Computed values

At the DFT-HSE06 level, ScInW<sub>2</sub>O<sub>8</sub> in No. 164 (at 2 GPa) shows a computed band gap of 3.91 eV.